Computed values

At the r²SCAN level, AuInLaZn₂ (#119) shows a G of 27.7 GPa, a tensile modulus of 74.7 GPa, a ν of 0.35, a ρ of 9.02 g/cm3, a bulk modulus of elasticity of 81.7 GPa and a universal anisotropic index of 0.93.